DFT results

cubic Ca<sub>3</sub>GaO (100) (Pm-3m, no. 221)
functional: RPBE
remark: on the Ca2O side of (100), next to Ca and Ga
RPBE energy barrier for N<sub>2</sub> dissociation from the molecularly adsorbed state: 0.71 eV
RPBE dissociative adsorption energy of N<sub>2</sub> (adjacent fragments): -1.40 eV

monoclinic La<sub>4</sub>GaTe<sub>3</sub> (10-1) (P2/c, no. 13)
functional: RPBE
remark: on (10−1), next to Ga and La
RPBE energy barrier for N<sub>2</sub> dissociation from the molecularly adsorbed state: 0.77 eV
RPBE dissociative adsorption energy of N<sub>2</sub> (adjacent fragments): -2.19 eV